DFT results

We ran PBE on VTaSe5 [Pm, no. 6] and found that its unit-cell volume is 232.0 Å³, its number of formula units Z is 1 and its volume per atom is 33.14 Å³.

We ran SevenNet-l3i5 (machine-learned potential) on Ni2TiHfSiGe [Cm, no. 8] and found that its unit cell volume is 373.4 Å³ and its number of formula units Z is 4.

We ran PET-OMat-S (machine-learned potential) on Ta2Co3Al [Cmmm] and found that its unit cell volume is 160.6 Å³ and its number of formula units Z is 2.

When Al2Co [P4/mmm, no. 123] is calculated with LDA, the unit-cell volume (Z = 1) is 42.67 Å³.

When WSSe [R3m, no. 160] is calculated with vdW-DF-cx, the volume of the unit cell (hexagonal axes, 9 atoms) is 169.6 Å³ and the volume per atom is 18.84 Å³.

When Hg2Zn3MgTe6 [C2, no. 5] is calculated with HSE06, the unit cell volume is 761.9 Å³ and the number of formula units Z is 2.

When WTiSi4 [F222, no. 22] is calculated with PBEsol, the cell volume (Z = 4) is 324.7 Å³ and the volume per atom is 13.53 Å³.

When L12 GaPt3 [Pm-3m, no. 221] is calculated with PBE, the unit cell volume is 61.20 Å³, the number of atoms in the cell is 4 and the volume per atom is 15.30 Å³.

We ran r2SCAN on Y3TaO7 [P-1] and found that its volume of the conventional unit cell is 291.9 Å³, its number of formula units Z is 2 and its volume per atom is 13.27 Å³.

When C [Fd-3m] is calculated with PBE, the cell volume V (8 atoms) is 45.52 Å³ and the volume per atom is 5.690 Å³.

When NbInTe2 [P-6m2, no. 187] is calculated with r2SCAN, the unit cell volume is 117.0 Å³ and the number of atoms in the cell is 4.

We ran r2SCAN on VNa3S4 [I-43m, no. 217] and found that its unit cell volume (Z = 2) is 347.0 Å³ and its volume per atom is 21.69 Å³.

When ZrSi2O6 [C222, no. 21] is calculated with RPBE, the cell volume (Z = 2) is 318.0 Å³ and the volume per atom is 17.67 Å³.

When CrYTeO6 [P-31c, no. 163] is calculated with PBE+U, the unit-cell volume (18 atoms) is 228.4 Å³.

When MgPb4S5 [R-3m, no. 166] is calculated with r2SCAN, the cell volume V (hexagonal axes) is 744.6 Å³, the number of atoms in the cell is 30 and the volume per atom is 24.82 Å³.

We ran SevenNet-0+D3(BJ) (machine-learned potential) on C26H16S2 [P2/c, no. 13] (remark: doubtful: it relaxed to a cell whose proportions differ from the given one's by over 8%) and found that its unit cell volume (Z = 2) is 906.1 Å³ and its volume per atom is 10.30 Å³.

When Na2ZrSi2O7 [P-1] is calculated with HSE06, the unit cell volume is 152.6 Å³, the number of formula units Z is 1 and the volume per atom is 12.72 Å³.

When Fe2WSi [P3m1] is calculated with r2SCAN, the cell volume V (12 atoms) is 148.8 Å³.

When GeBi2S4 [R-3m, no. 166] is calculated with rVV10, the unit cell volume (hexagonal axes, Z = 3) is 529.1 Å³ and the volume per atom is 25.20 Å³.

When Al2Pd5Ge [Pbam, no. 55] is calculated with r2SCAN, the unit cell volume is 233.0 Å³, the number of formula units Z is 2 and the volume per atom is 14.56 Å³.

When Ru3RhSn8 [P422] is calculated with HSE06, the cell volume V (12 atoms) is 231.6 Å³.

When ordered Cd0.125Zn0.875S0.75Se0.25 [P3m1, no. 156] is calculated with Stillinger-Weber (force field), the unit cell volume is 339.1 Å³, the number of atoms in the cell is 16 and the volume per atom is 21.19 Å³.

When GaIn2As3 [I4/mmm, no. 139] is calculated with HSE06, the unit cell volume (Z = 2) is 259.7 Å³.

We ran r2SCAN on RhAuSn3 [P3m1] and found that its volume of the unit cell (5 atoms) is 112.8 Å³.